Ta3MoGa2C2 [P3m1]; SOGGA; formation energy: -0.5 eV atom⁻¹
Ti₆InC [R3̄, #148]; DFT (r2SCAN); carbon 2p occupation number per atom: 3.4; centre of gravity of the occupied C 2p states with respect to the Fermi energy: -3.79 eV
Cu2GaAlO4 [P-3m1], N on O's site; r2SCAN, against HSE06's band edges; defect acceptor level above the valence band edge: 0.62 eV; depth ΔE of the deepest defect level from the closer of E_c and E_v: 0.62 eV; photon energy at the acceptor emission maximum: 2.07 eV; classical energy barrier to non-radiative capture at the defect: 5.48 eV
CaCu₂F₆ [C2/m, #12]; DFT (r2SCAN); incompressibility: 56 GPa
wurtzite ZnO [P63mc], +1.2% biaxial strain in the (10-10) plane; DFT (r2SCAN); softest optical mode frequency at q = 0 (negative if unstable): 91.31 cm-1
Pb₅S₂SeTe₂ (010) [Imm2, #44], 6.2 Å thick; mTASK; surface ionization potential: 4.3 eV
CeIrAl [Pnma, #62]; DFT (r2SCAN) (remark: metallic, and in good metals electrons carry most of the heat); K/μ: 3.02; compressional wave velocity: 4.10 km/s; sound velocity v_T (shear mode): 1.96 km/s; average sound velocity: 2.21 km/s; Debye temperature (Θ_D): 244 K; minimal lattice thermal conductivity (k_min): 0.61 W/mK
Ag₄SnSb [P4mm, #99]; hybrid DFT (HSE06); formation energy: 0.0 eV atom⁻¹
NdCoSb₂ [P4/nmm, #129]; DFT (r2SCAN); formation energy: -0.7 eV atom⁻¹
Y3In3HfSe8 [R-3m], electrons; HSE06 + spin-orbit coupling; S (600 K, doping 1e+18 cm⁻³): -538 uV/K; S (600 K, doping 1e+19 cm⁻³): -364 uV/K; S (600 K, doping 1e+20 cm⁻³): -173 uV/K; S (600 K, doping 1e+21 cm⁻³): -48 uV/K
C3H8ON2 [P21212]; r2SCAN+rVV10; electron effective mass m_n* (density of states): 1.1 m₀; effective density of states in the conduction band at 300 K: 3e+19 cm⁻³; gap to the next-higher conduction band: 0.58 eV; hole effective mass m_p*: 6.8 m₀; hole DOS effective mass: 10 m₀; N_V (300 K): 8.1e+20 cm⁻³
56.1Ta₂O₅-37.4SiO₂-6.5Al₂O₃ glass (mol%); r2SCAN+rVV10 (remark: a learned potential made the glass); mass density: 5.995 g/cm^3; E: 81.393 GPa; average cation CN: 5.005; mean bond length: 1.868 Å; ΔE_f: -3.008 eV atom⁻¹
SrAg₁₁Zn [C2/m, #12]; DFT (r2SCAN); elastic constant C44: 42.4 GPa; elastic constant C55: 20.0 GPa; elastic constant C66: 19.5 GPa; elastic constant C15: -1.5 GPa; elastic constant C25: -3.9 GPa; elastic constant C35: -2.2 GPa
V₄CrMo [Cmmm, #65]; DFT-PBEsol; calculated bandgap: 0.0 eV
Ta₄InSiC₂ [P6̄m2, #187]; DFT (r2SCAN); incompressibility: 206 GPa
BaCaGe [Pnma, #62]; DFT (r2SCAN); volume: 33 Å3/atom